First-principles data

FeMg3O4 [P21/m]
functional: r2SCAN+U
vibrational Helmholtz free energy at 50 K: 69 meV atom⁻¹
vibrational Helmholtz free energy at 100 K: 68 meV atom⁻¹
vibrational Helmholtz free energy at 200 K: 63 meV atom⁻¹
vibrational Helmholtz free energy at 298 K: 50 meV atom⁻¹
vibrational Helmholtz free energy at 600 K: -24 meV atom⁻¹
vibrational Helmholtz free energy at 1000 K: -178 meV atom⁻¹

MnScSi [P-62m]
functional: DFT-r2SCAN
vibrational Helmholtz free energy at 50 K: 42 meV atom⁻¹
vibrational Helmholtz free energy at 100 K: 40 meV atom⁻¹
vibrational Helmholtz free energy at 200 K: 28 meV atom⁻¹
vibrational Helmholtz free energy at 298 K: 6 meV atom⁻¹
vibrational Helmholtz free energy at 600 K: -103 meV atom⁻¹
vibrational Helmholtz free energy at 1000 K: -306 meV atom⁻¹

wurtzite-kesterite ZnAg2SiS4
functional: DFT-r2SCAN
vibrational Helmholtz free energy at 50 K: 39 meV atom⁻¹
vibrational Helmholtz free energy at 100 K: 34 meV atom⁻¹
vibrational Helmholtz free energy at 200 K: 14 meV atom⁻¹
vibrational Helmholtz free energy at 298 K: -15 meV atom⁻¹
vibrational Helmholtz free energy at 600 K: -146 meV atom⁻¹
vibrational Helmholtz free energy at 1000 K: -378 meV atom⁻¹

PbSc3C [Pm-3m]
functional: DFT-r2SCAN
vibrational Helmholtz free energy at 50 K: 45 meV atom⁻¹
vibrational Helmholtz free energy at 100 K: 42 meV atom⁻¹
vibrational Helmholtz free energy at 200 K: 28 meV atom⁻¹
vibrational Helmholtz free energy at 298 K: 4 meV atom⁻¹
vibrational Helmholtz free energy at 600 K: -109 meV atom⁻¹
vibrational Helmholtz free energy at 1000 K: -317 meV atom⁻¹

hexagonal Gd2O3 [P-3m1]
functional: DFT-r2SCAN
vibrational Helmholtz free energy at 50 K: 53 meV atom⁻¹
vibrational Helmholtz free energy at 100 K: 50 meV atom⁻¹
vibrational Helmholtz free energy at 200 K: 38 meV atom⁻¹
vibrational Helmholtz free energy at 298 K: 16 meV atom⁻¹
vibrational Helmholtz free energy at 600 K: -87 meV atom⁻¹
vibrational Helmholtz free energy at 1000 K: -282 meV atom⁻¹

L12 Ni3Mn [Pm-3m]
functional: DFT-r2SCAN
vibrational Helmholtz free energy at 50 K: 39 meV atom⁻¹
vibrational Helmholtz free energy at 100 K: 38 meV atom⁻¹
vibrational Helmholtz free energy at 200 K: 25 meV atom⁻¹
vibrational Helmholtz free energy at 298 K: 3 meV atom⁻¹
vibrational Helmholtz free energy at 600 K: -109 meV atom⁻¹
vibrational Helmholtz free energy at 1000 K: -315 meV atom⁻¹

alphaII-VO5P
functional: r2SCAN+rVV10
vibrational Helmholtz free energy at 50 K: 95 meV atom⁻¹
vibrational Helmholtz free energy at 100 K: 94 meV atom⁻¹
vibrational Helmholtz free energy at 200 K: 88 meV atom⁻¹
vibrational Helmholtz free energy at 298 K: 75 meV atom⁻¹
vibrational Helmholtz free energy at 600 K: 7 meV atom⁻¹
vibrational Helmholtz free energy at 1000 K: -134 meV atom⁻¹

MnSrP2O7 [P21/c]
functional: r2SCAN+U
vibrational Helmholtz free energy at 50 K: 87 meV atom⁻¹
vibrational Helmholtz free energy at 100 K: 86 meV atom⁻¹
vibrational Helmholtz free energy at 200 K: 77 meV atom⁻¹
vibrational Helmholtz free energy at 298 K: 61 meV atom⁻¹
vibrational Helmholtz free energy at 600 K: -19 meV atom⁻¹
vibrational Helmholtz free energy at 1000 K: -177 meV atom⁻¹

TaCaO2N [Pmc21]
functional: DFT-r2SCAN
vibrational Helmholtz free energy at 50 K: 64 meV atom⁻¹
vibrational Helmholtz free energy at 100 K: 62 meV atom⁻¹
vibrational Helmholtz free energy at 200 K: 53 meV atom⁻¹
vibrational Helmholtz free energy at 298 K: 35 meV atom⁻¹
vibrational Helmholtz free energy at 600 K: -54 meV atom⁻¹
vibrational Helmholtz free energy at 1000 K: -229 meV atom⁻¹

SrLiPO4 [P61]
functional: DFT-r2SCAN
vibrational Helmholtz free energy at 50 K: 84 meV atom⁻¹
vibrational Helmholtz free energy at 100 K: 83 meV atom⁻¹
vibrational Helmholtz free energy at 200 K: 74 meV atom⁻¹
vibrational Helmholtz free energy at 298 K: 59 meV atom⁻¹
vibrational Helmholtz free energy at 600 K: -21 meV atom⁻¹
vibrational Helmholtz free energy at 1000 K: -178 meV atom⁻¹

SnZrO4 [I-4m2]
functional: DFT-r2SCAN
vibrational Helmholtz free energy at 50 K: 69 meV atom⁻¹
vibrational Helmholtz free energy at 100 K: 67 meV atom⁻¹
vibrational Helmholtz free energy at 200 K: 59 meV atom⁻¹
vibrational Helmholtz free energy at 298 K: 44 meV atom⁻¹
vibrational Helmholtz free energy at 600 K: -39 meV atom⁻¹
vibrational Helmholtz free energy at 1000 K: -205 meV atom⁻¹

SnK2O3 [Pnma]
functional: DFT-r2SCAN
vibrational Helmholtz free energy at 50 K: 49 meV atom⁻¹
vibrational Helmholtz free energy at 100 K: 46 meV atom⁻¹
vibrational Helmholtz free energy at 200 K: 31 meV atom⁻¹
vibrational Helmholtz free energy at 298 K: 7 meV atom⁻¹
vibrational Helmholtz free energy at 600 K: -107 meV atom⁻¹
vibrational Helmholtz free energy at 1000 K: -314 meV atom⁻¹

Mg4Se3S [Pmn21]
functional: r2SCAN+rVV10
vibrational Helmholtz free energy at 50 K: 38 meV atom⁻¹
vibrational Helmholtz free energy at 100 K: 34 meV atom⁻¹
vibrational Helmholtz free energy at 200 K: 17 meV atom⁻¹
vibrational Helmholtz free energy at 298 K: -9 meV atom⁻¹
vibrational Helmholtz free energy at 600 K: -133 meV atom⁻¹
vibrational Helmholtz free energy at 1000 K: -356 meV atom⁻¹

TaLaCa2N4 [Pmn21]
functional: DFT-r2SCAN
vibrational Helmholtz free energy at 50 K: 61 meV atom⁻¹
vibrational Helmholtz free energy at 100 K: 59 meV atom⁻¹
vibrational Helmholtz free energy at 200 K: 48 meV atom⁻¹
vibrational Helmholtz free energy at 298 K: 29 meV atom⁻¹
vibrational Helmholtz free energy at 600 K: -66 meV atom⁻¹
vibrational Helmholtz free energy at 1000 K: -249 meV atom⁻¹

TiTe2O6 [P21/c]
functional: DFT-r2SCAN
vibrational Helmholtz free energy at 50 K: 65 meV atom⁻¹
vibrational Helmholtz free energy at 100 K: 62 meV atom⁻¹
vibrational Helmholtz free energy at 200 K: 50 meV atom⁻¹
vibrational Helmholtz free energy at 298 K: 31 meV atom⁻¹
vibrational Helmholtz free energy at 600 K: -66 meV atom⁻¹
vibrational Helmholtz free energy at 1000 K: -248 meV atom⁻¹

BiYF6 [Fm-3m]
functional: DFT-r2SCAN
vibrational Helmholtz free energy at 50 K: 35 meV atom⁻¹
vibrational Helmholtz free energy at 100 K: 29 meV atom⁻¹
vibrational Helmholtz free energy at 200 K: 7 meV atom⁻¹
vibrational Helmholtz free energy at 298 K: -25 meV atom⁻¹
vibrational Helmholtz free energy at 600 K: -166 meV atom⁻¹
vibrational Helmholtz free energy at 1000 K: -410 meV atom⁻¹

Ti2Sn [P63/mmc]
functional: DFT-r2SCAN
vibrational Helmholtz free energy at 50 K: 34 meV atom⁻¹
vibrational Helmholtz free energy at 100 K: 31 meV atom⁻¹
vibrational Helmholtz free energy at 200 K: 15 meV atom⁻¹
vibrational Helmholtz free energy at 298 K: -12 meV atom⁻¹
vibrational Helmholtz free energy at 600 K: -137 meV atom⁻¹
vibrational Helmholtz free energy at 1000 K: -361 meV atom⁻¹

Na2SO3 [P-3]
functional: DFT-r2SCAN
vibrational Helmholtz free energy at 50 K: 67 meV atom⁻¹
vibrational Helmholtz free energy at 100 K: 64 meV atom⁻¹
vibrational Helmholtz free energy at 200 K: 52 meV atom⁻¹
vibrational Helmholtz free energy at 298 K: 31 meV atom⁻¹
vibrational Helmholtz free energy at 600 K: -68 meV atom⁻¹
vibrational Helmholtz free energy at 1000 K: -254 meV atom⁻¹

orthorhombic PdSe2
functional: r2SCAN+rVV10
vibrational Helmholtz free energy at 50 K: 28 meV atom⁻¹
vibrational Helmholtz free energy at 100 K: 24 meV atom⁻¹
vibrational Helmholtz free energy at 200 K: 2 meV atom⁻¹
vibrational Helmholtz free energy at 298 K: -30 meV atom⁻¹
vibrational Helmholtz free energy at 600 K: -173 meV atom⁻¹
vibrational Helmholtz free energy at 1000 K: -422 meV atom⁻¹

Zn2WO4 [C2/c]
functional: r2SCAN+U
vibrational Helmholtz free energy at 50 K: 61 meV atom⁻¹
vibrational Helmholtz free energy at 100 K: 58 meV atom⁻¹
vibrational Helmholtz free energy at 200 K: 45 meV atom⁻¹
vibrational Helmholtz free energy at 298 K: 24 meV atom⁻¹
vibrational Helmholtz free energy at 600 K: -78 meV atom⁻¹
vibrational Helmholtz free energy at 1000 K: -268 meV atom⁻¹

Ga5P3Se3 [Pmm2]
functional: DFT-r2SCAN
vibrational Helmholtz free energy at 50 K: 38 meV atom⁻¹
vibrational Helmholtz free energy at 100 K: 35 meV atom⁻¹
vibrational Helmholtz free energy at 200 K: 18 meV atom⁻¹
vibrational Helmholtz free energy at 298 K: -8 meV atom⁻¹
vibrational Helmholtz free energy at 600 K: -131 meV atom⁻¹
vibrational Helmholtz free energy at 1000 K: -353 meV atom⁻¹

Sr6CdZrB6O18 [R-3]
functional: DFT-r2SCAN
vibrational Helmholtz free energy at 50 K: 86 meV atom⁻¹
vibrational Helmholtz free energy at 100 K: 84 meV atom⁻¹
vibrational Helmholtz free energy at 200 K: 74 meV atom⁻¹
vibrational Helmholtz free energy at 298 K: 57 meV atom⁻¹
vibrational Helmholtz free energy at 600 K: -28 meV atom⁻¹
vibrational Helmholtz free energy at 1000 K: -193 meV atom⁻¹

TaCu3Te2S2 [Cmm2]
functional: DFT-r2SCAN
vibrational Helmholtz free energy at 50 K: 30 meV atom⁻¹
vibrational Helmholtz free energy at 100 K: 25 meV atom⁻¹
vibrational Helmholtz free energy at 200 K: 4 meV atom⁻¹
vibrational Helmholtz free energy at 298 K: -28 meV atom⁻¹
vibrational Helmholtz free energy at 600 K: -169 meV atom⁻¹
vibrational Helmholtz free energy at 1000 K: -416 meV atom⁻¹

LuCsS2 [P63/mmc]
functional: r2SCAN+rVV10
vibrational Helmholtz free energy at 50 K: 28 meV atom⁻¹
vibrational Helmholtz free energy at 100 K: 23 meV atom⁻¹
vibrational Helmholtz free energy at 200 K: 1 meV atom⁻¹
vibrational Helmholtz free energy at 298 K: -32 meV atom⁻¹
vibrational Helmholtz free energy at 600 K: -177 meV atom⁻¹
vibrational Helmholtz free energy at 1000 K: -428 meV atom⁻¹

InFeTeO6 [P42nm]
functional: r2SCAN+U
vibrational Helmholtz free energy at 50 K: 71 meV atom⁻¹
vibrational Helmholtz free energy at 100 K: 70 meV atom⁻¹
vibrational Helmholtz free energy at 200 K: 62 meV atom⁻¹
vibrational Helmholtz free energy at 298 K: 48 meV atom⁻¹
vibrational Helmholtz free energy at 600 K: -32 meV atom⁻¹
vibrational Helmholtz free energy at 1000 K: -193 meV atom⁻¹

Al5In3O12 [Ia-3d]
functional: DFT-r2SCAN
vibrational Helmholtz free energy at 50 K: 79 meV atom⁻¹
vibrational Helmholtz free energy at 100 K: 78 meV atom⁻¹
vibrational Helmholtz free energy at 200 K: 72 meV atom⁻¹
vibrational Helmholtz free energy at 298 K: 58 meV atom⁻¹
vibrational Helmholtz free energy at 600 K: -15 meV atom⁻¹
vibrational Helmholtz free energy at 1000 K: -166 meV atom⁻¹

In5Bi3S12 [C2/m]
functional: DFT-r2SCAN
vibrational Helmholtz free energy at 50 K: 31 meV atom⁻¹
vibrational Helmholtz free energy at 100 K: 26 meV atom⁻¹
vibrational Helmholtz free energy at 200 K: 6 meV atom⁻¹
vibrational Helmholtz free energy at 298 K: -26 meV atom⁻¹
vibrational Helmholtz free energy at 600 K: -164 meV atom⁻¹
vibrational Helmholtz free energy at 1000 K: -408 meV atom⁻¹

Mn3Na2Cl8 [R-3m]
functional: r2SCAN+U
vibrational Helmholtz free energy at 50 K: 28 meV atom⁻¹
vibrational Helmholtz free energy at 100 K: 24 meV atom⁻¹
vibrational Helmholtz free energy at 200 K: 4 meV atom⁻¹
vibrational Helmholtz free energy at 298 K: -28 meV atom⁻¹
vibrational Helmholtz free energy at 600 K: -167 meV atom⁻¹
vibrational Helmholtz free energy at 1000 K: -412 meV atom⁻¹

IrIn2O6 [Pnnm]
functional: DFT-r2SCAN
vibrational Helmholtz free energy at 50 K: 65 meV atom⁻¹
vibrational Helmholtz free energy at 100 K: 64 meV atom⁻¹
vibrational Helmholtz free energy at 200 K: 53 meV atom⁻¹
vibrational Helmholtz free energy at 298 K: 36 meV atom⁻¹
vibrational Helmholtz free energy at 600 K: -54 meV atom⁻¹
vibrational Helmholtz free energy at 1000 K: -229 meV atom⁻¹

AlSrB3O7 [Cmme]
functional: DFT-r2SCAN
vibrational Helmholtz free energy at 50 K: 110 meV atom⁻¹
vibrational Helmholtz free energy at 100 K: 110 meV atom⁻¹
vibrational Helmholtz free energy at 200 K: 106 meV atom⁻¹
vibrational Helmholtz free energy at 298 K: 98 meV atom⁻¹
vibrational Helmholtz free energy at 600 K: 44 meV atom⁻¹
vibrational Helmholtz free energy at 1000 K: -75 meV atom⁻¹

Sn2BaTe3 [P-3m1]
functional: r2SCAN+rVV10
vibrational Helmholtz free energy at 50 K: 12 meV atom⁻¹
vibrational Helmholtz free energy at 100 K: 2 meV atom⁻¹
vibrational Helmholtz free energy at 200 K: -33 meV atom⁻¹
vibrational Helmholtz free energy at 298 K: -81 meV atom⁻¹
vibrational Helmholtz free energy at 600 K: -272 meV atom⁻¹
vibrational Helmholtz free energy at 1000 K: -585 meV atom⁻¹

HT-clinoenstatite MgSiO3
functional: DFT-r2SCAN
vibrational Helmholtz free energy at 50 K: 92 meV atom⁻¹
vibrational Helmholtz free energy at 100 K: 92 meV atom⁻¹
vibrational Helmholtz free energy at 200 K: 87 meV atom⁻¹
vibrational Helmholtz free energy at 298 K: 76 meV atom⁻¹
vibrational Helmholtz free energy at 600 K: 11 meV atom⁻¹
vibrational Helmholtz free energy at 1000 K: -126 meV atom⁻¹